r2SCAN gives ZrTiNbN3 (space group C2/c) a volume of the conventional unit cell (Z = 4) of 258.9 Å³.
r2SCAN predicts that LiNi2Sn (space group Fm-3m) has a volume of the conventional unit cell of 209.8 Å³, a number of atoms in the cell of 16 and a volume per atom of 13.11 Å³.
r2SCAN gives PdRu (space group P-3m1) a volume of the conventional unit cell (4 atoms) of 56.92 Å³ and a volume per atom of 14.23 Å³.
optPBE-vdW gives MgCoHf₄ (space group P4/mmm) a volume of the conventional unit cell of 120.8 Å³ and a number of formula units Z of 1.
r2SCAN predicts that TcAlLaSrO₆ (space group P2/m) has a volume of the conventional unit cell (Z = 1) of 116.9 Å³.
MACE-MPA-0 (machine-learned potential) predicts that 2H delafossite AlCuO₂ has a volume of the conventional unit cell (Z = 2) of 82.53 Å³.
PBE gives PdNiSi₂ (space group P2₁/m) a volume of the conventional unit cell (Z = 2) of 109.5 Å³.
PBEsol gives Mn2RuC6P6 (space group P-31m) (remark: not the ground state) a volume of the conventional unit cell (15 atoms) of 277.8 Å³.
r2SCAN gives LuRhGe2 (space group Pnma) a volume of the conventional unit cell (16 atoms) of 277.9 Å³.
r2SCAN+rVV10 gives C₂₆H₃₈N₂ (space group P-1) a volume of the conventional unit cell (Z = 1) of 535.3 Å³ and a volume per atom of 8.110 Å³.
r2SCAN+rVV10 predicts that In₃Au₂Gd₃ (space group P-62m) has a volume of the conventional unit cell of 196.1 Å³, a number of atoms in the cell of 8 and a volume per atom of 24.51 Å³.
r2SCAN+rVV10 gives Ba₁₉Se₂₁ (space group P-1) a volume of the conventional unit cell of 2886 Å³, a number of atoms in the cell of 80 and a volume per atom of 36.07 Å³.
r2SCAN+rVV10 gives CdTe (space group P6₄22) a volume of the conventional unit cell (Z = 3) of 184.9 Å³.
r2SCAN predicts that Cu₂ErGe₂ (space group I4/mmm) has a volume of the conventional unit cell of 163.9 Å³, a number of formula units Z of 2 and a volume per atom of 16.39 Å³.
r2SCAN+rVV10 predicts that CaSrBaP₂ (space group Cmc2₁) has a volume of the conventional unit cell of 626.6 Å³, a number of atoms in the cell of 20 and a volume per atom of 31.33 Å³.
PBE predicts that Hg₈ZnS₃Te₆ (space group P31m) has a volume of the conventional unit cell of 585.0 Å³ and a number of formula units Z of 1.
r2SCAN+rVV10 gives Au₃CsTe₂ (space group P-3m1) a volume of the conventional unit cell of 199.7 Å³, a number of formula units Z of 1 and a volume per atom of 33.29 Å³.
r2SCAN+U predicts that MnNi₂GeO₆ (space group R-3) has a volume of the conventional unit cell (hexagonal axes) of 2292 Å³ and a number of atoms in the cell of 240.
PET-MAD-S 1.6+D3(BJ) (machine-learned potential) gives ordered Al₀.₅In₀.₂₅Ga₀.₂₅Te₀.₂₅Se₀.₇₅ (space group Pm) a volume of the conventional unit cell (16 atoms) of 433.8 Å³.
PBE gives Ni₃Si (space group Pm-3m) a volume of the conventional unit cell of 43.12 Å³, a number of formula units Z of 1 and a volume per atom of 10.78 Å³.
r2SCAN predicts that magnetite (Fe₃O₄) (space group Fd-3m) (remark: not the ground state) has a volume of the conventional unit cell (Z = 8) of 603.5 Å³ and a volume per atom of 10.78 Å³.
r2SCAN gives SnCuLa₃S₇ (space group P6₃) a volume of the conventional unit cell of 567.6 Å³ and a number of formula units Z of 2.
r2SCAN+D3(BJ)-ATM gives Cu2PS4 (space group I-42m) a volume of the conventional unit cell (14 atoms) of 264.2 Å³.
r2SCAN gives matlockite-type BaFBr (space group P4/nmm) a volume of the conventional unit cell (Z = 2) of 152.5 Å³ and a volume per atom of 25.42 Å³.
PBEsol gives ordered GeSe₀.₂₅S₀.₂₅Te₀.₅ (space group I-4) a volume of the conventional unit cell of 395.4 Å³, a number of atoms in the cell of 16 and a volume per atom of 24.71 Å³.
PET-MAD-S 1.6 (machine-learned potential) predicts that Pb₃SnGe₄ (space group P3m1) has a volume of the conventional unit cell (Z = 1) of 249.8 Å³.
PBE predicts that Li₃Ge (space group Fm-3m) has a volume of the conventional unit cell (16 atoms) of 243.0 Å³.
PBEsol gives antiperovskite Mn3ZnN (space group Pm-3m) (remark: doubtful: two programs disagree under PBEsol) a volume of the conventional unit cell of 51.73 Å³, a number of formula units Z of 1 and a volume per atom of 10.35 Å³.
revPBE predicts that PbSiO3 (space group P2/c) has a volume of the conventional unit cell (60 atoms) of 988.2 Å³ and a volume per atom of 16.47 Å³.
LDA predicts that CdIr₂Y₂ (space group Immm) has a volume of the conventional unit cell of 202.1 Å³ and a number of formula units Z of 2.
rev-vdW-DF2 gives GeC (space group Imm2) a volume of the conventional unit cell (Z = 6) of 170.4 Å³.
MACE-MPA-0 (machine-learned potential) gives MgCs₂C₂O₆ (space group R-3m) a volume of the conventional unit cell (hexagonal axes) of 549.3 Å³ and a number of formula units Z of 3.